We ran mBJ on Ti3VO8 in Cm (remark: another spin order may be lower) and found that its magnetic moment is 1.00 μB per formula unit.
We ran TM on HgIrF6 in R-3 (remark: other calculations of this phase find no net moment) and found that its net magnetic moment is 1.00 μB/formula unit.
We ran r2SCAN+rVV10 on Li2CoScO4 in R-3m and found that its total magnetic moment is 0.00 μB per formula unit.
We ran PBE on YbNiSb2 in P4/nmm and found that its total magnetic moment is 0.00 μB per formula unit.
We ran r²SCAN on KNiN3O9 in P-6c2 and found that its magnetic moment per formula unit is 0.00 μB.
We ran r2SCAN+rVV10 on TiPoI8 in C2 and found that its total spin moment is 0.00 μB/formula unit.
When LaRh3Ga2 in P6/mmm is calculated with r²SCAN, the magnetic moment per formula unit is 0.00 μB.
We ran r²SCAN on Rb2VF5 in P4/mmm and found that its net magnetic moment is 0.00 μB per formula unit.
We ran r²SCAN on SrGa4 in I4/mmm and found that its total magnetic moment is 0.00 μB per formula unit.
We ran MS-B86bl on FePd3Cu in Cmcm and found that its magnetic moment per formula unit is 4.13 μB.
We ran r2SCAN+rVV10 on Bi3InTe6 in Cm and found that its total magnetic moment is 0.00 μB per formula unit.
When U2N2Se in P-3m1 is calculated with r²SCAN, the M_tot per f.u. is 0.00 μ_B.